At the PET-OMAD-S (machine-learned potential) level, BeCd2SSe2 in Imm2 shows a unit-cell volume of 273.8 Å³ and a number of atoms in the cell of 12.

According to r²SCAN-L, zirconium nitride in P6̄2m has a unit-cell volume (Z = 3) of 79.41 Å³ and a volume per atom of 13.23 Å³.

At the DFT-PBEsol level, orthorhombic chromium monoboride shows a unit-cell volume of 65.08 Å³ and a number of atoms in the cell of 8.

At the DFT (r2SCAN) level, Nb₂AuC in P6₃/mmc shows a unit-cell volume of 119.8 Å³ and a number of formula units Z of 2.

According to RPBE, cubic cesium silver antimony chloride has a unit-cell volume (Z = 4) of 1393 Å³.

According to SCAN, Ca₄Al₆WO₁₆ in I4̄3m has a unit-cell volume (54 atoms) of 815.4 Å³.

At the DFT-PBEsol level, Ta6PdSb in Cmcm shows a unit-cell volume (32 atoms) of 603.2 Å³.

According to r²SCAN+rVV10, α-CuV2O6 in P-1 has a unit-cell volume of 96.03 Å³, a number of atoms in the cell of 9 and a volume per atom of 10.67 Å³.

At the rev-vdW-DF2 level, molybdenum phosphide in P6₃/mmc shows a unit-cell volume (4 atoms) of 57.75 Å³.

According to DFT (r2SCAN), Ti3Sn2O10 in P-421m has a unit-cell volume of 332.4 Å³, a number of formula units Z of 2 and a volume per atom of 11.08 Å³.

According to DFT (r2SCAN), VAl₂ in I4/mmm (remark: not the ground state) has a unit-cell volume of 87.79 Å³ and a number of atoms in the cell of 6.

According to PET-OMAD-S+D3(BJ) (machine-learned potential), Ga₃As₂Sb in I4̄m2 has a unit-cell volume (Z = 2) of 285.0 Å³.

According to mBEEF, SrIn5 in P6/mmm has a unit-cell volume (Z = 1) of 165.9 Å³.

According to PET-OMat-S (machine-learned potential), CsBa2AsBr2 in Amm2 has a unit-cell volume of 511.3 Å³, a number of atoms in the cell of 12 and a volume per atom of 42.61 Å³.

At the PET-OMAD-S (machine-learned potential) level, tungsten trisulfide in P4/nmm shows a unit-cell volume of 227.5 Å³ and a number of atoms in the cell of 8.

According to DFT (r2SCAN), Li2Y in Fd-3m has a unit-cell volume of 586.3 Å³ and a number of formula units Z of 8.